CsLiCdSe2 [I-4m2] by GGA-PBEsol → atomic volume 27.6 Å3/atom